Computed values

Formula & Symmetry & Functional & Result \\
\hline
Zn₂SSe & I-42d, #122 & MACE-MPA-0 (machine-learned potential) & conventional cell volume 350.8 Å³; number of atoms in the cell 16 \\
MnPtTeO₆ & P-31c, #163 & r2SCAN+U & conventional cell volume 213.3 Å³; number of atoms in the cell 18; volume per atom 11.85 Å³ \\
Pb₄CdSnS₆ & P2/m, #10 & DFT-PBEsol & conventional cell volume 291.7 Å³; number of atoms in the cell 12; volume per atom 24.31 Å³ \\
Ag₇Te₂Se₂ & Cm, #8 & DFT-r2SCAN & conventional cell volume (22 atoms) 530.9 Å³; volume per atom 24.13 Å³ \\